Fe6GaAl5 (space group Cmmm, no. 65) by r2SCAN -> states at the Fermi level 0.22 per eV per atom
CaPdF6 (space group R-3, no. 148), at a temperature of 300 K by r2SCAN -> lattice thermal conductivity within one 100 nm grain (a) 1.4 W/(m K), lattice thermal conductivity within one 100 nm grain (b) 1.4 W/(m K), lattice thermal conductivity within one 100 nm grain (c) 1.8 W/(m K)
CuAgSnS2Se (space group P21, no. 4) by HSE06 -> calculated band gap 0.80 eV
NiGe2 (space group Pnnm) by r2SCAN -> calculated band gap 0.00 eV
Sc3Fe2Ge4 (space group P-1) by r2SCAN -> field gradient Vzz (Fe) 3.04 ×10²¹ V/m², field gradient's asymmetry (Fe) 0.95
RbGeF2Cl (space group P21/m), (010) surface, 18.0 Å film by HSE06 -> surface ionization energy 6.57 eV
Pb3Pa2Se8 (space group C2/m, no. 12) by r2SCAN+rVV10 -> electrons per atom (filled shells, Pb 6s) 1.9, band centre from the valence band top (filled shells, Pb 6s) -7.00 eV, electrons per atom (filled shells, Pb 6p) 1.6, electrons per atom (filled shells, Pa 6d) 2.7, electrons per atom (filled shells, Pa 5f) 1.7, band centre from the valence band top (filled shells, Pa 5f) -1.31 eV
MnCo2Fe9 (space group P4/mmm) by HSE03 (remark: doubtful: the cell isn't fully relaxed) -> volume 12.8 Å³ per atom
ScCu5Ga2 (space group P4/mmm, no. 123) by r2SCAN -> absorption of a small sphere in water (400 to 700 nm) 17 μm²/μm³, absorption of a small sphere in water (700 to 1350 nm) 4.7 μm²/μm³
La3Cu4Zn7 (space group C2/m, no. 12) by r2SCAN -> elastic constant (C44) 33.5 GPa, elastic constant (C55) 27.5 GPa, elastic constant (C66) 24.5 GPa, elastic constant (C15) -7.8 GPa, elastic constant (C25) -5.8 GPa, elastic constant (C35) 6.2 GPa
MgGaF5 (space group C2221, no. 20), S_F, 4a (0.66, 0, 0) by r2SCAN with HSE06 band edges (remark: further charges may be stable) -> emission width at 300 K (hole capture at charge -1) 0.77 eV
DyNiBi (space group F-43m, no. 216), Va_Ni, in the growth environment that most promotes this defect by r2SCAN with HSE06 band edges -> formation energy with Fermi level at valence band top (charge 0) 0.29 eV
Ta6MnFe (space group I4/mmm) by r2SCAN -> sizes of spin moments (with spin-orbit coupling, Mn) 0.52 μB, sizes of spin moments (with spin-orbit coupling, Fe) 1.68 μB
MgY2Co2 (space group Immm, no. 71), external pressure of 1.5 GPa by PET-OMat-S (machine-learned potential) -> volume 19.3 Å³ per atom
KPu(PO4)2 (space group C2/m, no. 12) by r2SCAN -> electron density of states mass 20 m_e, effective density of conduction states at 300 K 2.2e+21 per cm³, distance to the next conduction band of its spin 0.18 eV, distance to the conduction bottom of the other spin 0.58 eV, hole mass 3.5 m_e, hole density of states mass 3.7 m_e
NbMoTi2O8 (space group C222) by PBEsol -> volume 12.0 Å³ per atom
monoclinic HfZrO4(001) [ferroelectric hafnia (100)] deposited on rhombohedral GeSb2Te4(0001) by r2SCAN+rVV10 -> work of separation 0.334 J/m², shortest distance across 3.17 Å, interface dipole 0.212 eV
Al3GaC2O2 (space group Fmm2, no. 42), -1.6% [010] uniaxial strain by r2SCAN+SOC -> volume 11.3 Å³ per atom
Ta4ON (space group I-4m2, no. 119) by PBEsol -> lowest optical phonon at the zone centre (negative if imaginary) 139.7 cm⁻¹, resistivity from phonons at 300 K (in the basal plane) 21.04 μΩ cm, resistivity from phonons at 300 K (along c) 25.56 μΩ cm, electron-phonon coupling constant λ 0.499, electrons' mean free path at 300 K 5.921 nm
BaAs2 (space group P21/m, no. 11) by r2SCAN+rVV10 -> density 5.52 g/cm³, energy above competing phases 34 meV/atom, cohesive energy 3.74 eV/atom, states at Fermi level 0.24 per eV per atom
Ca3ZrNb2N6 (space group C2/m, no. 12) by r2SCAN -> unscreened plasma energy of free electrons 4.16 eV, least unscreened plasma energy over polarisations 3.55 eV, lowest plasmon 13.77 eV, sunlight absorbed by an opaque piece 59 %, daylight through a 10 nm film 70 %, width of hyperbolic range 0.00 eV
Sr2ZnO3 (space group Pnma, no. 62) by r2SCAN -> distance to the next valence band 0.00 eV
Ta6PdPt (space group Pm-3), +0.8% uniaxial strain along [111] by r2SCAN -> calculated band gap 0.00 eV
FrAs4O6At (space group P6/mmm, no. 191) by r2SCAN+rVV10 -> electron mass (in the ab plane) 0.30 m_e, electron mass (along c) 1.0 m_e
LaAu (space group P63/mmc, no. 194) by MACE-MPA-0 (machine-learned potential) -> formation energy -0.72 eV per atom
Mg8In (space group I4/mmm) by r2SCAN -> bulk modulus 42 GPa
La8As3NS3 (space group R-3m, no. 166) by PBEsol -> volume 27.3 Å³ per atom
CaCu2Sn2 (010) surface (space group C2/m, no. 12), outermost layer CaCu2Sn2, subsurface CaCu2Sn2 by r2SCAN -> tensile surface stress averaged over directions 0.7 N/m
V3Fe4Ga (space group R-3m) by OFR2 -> net magnetic moment 0.00 μB per atom
Al2SbAs (112) surface (space group P-4m2, no. 115), outermost layer Al, subsurface AlSbAs by r2SCAN+rVV10 -> empty surface states below conduction bottom 0.16 eV, tensile surface stress averaged over directions 0.7 N/m
Ca3Ru2O7 (space group Cmc21), at 300 K by r2SCAN -> lattice thermal conductivity (a) 5.4 W/(m K), lattice thermal conductivity (b) 5.5 W/(m K), lattice thermal conductivity (c) 6.6 W/(m K)
La2Zn4SnGe3 (space group P-4m2), 119Sn Mössbauer spectrum by r2SCAN -> isomer shift against CaSnO3 or SnO2 (Sn) 2.06 mm/s, quadrupole splitting (Sn) 1.38 mm/s, field gradient Vzz (Sn) -16.6 ×10²¹ V/m², field gradient's asymmetry (Sn) 0.00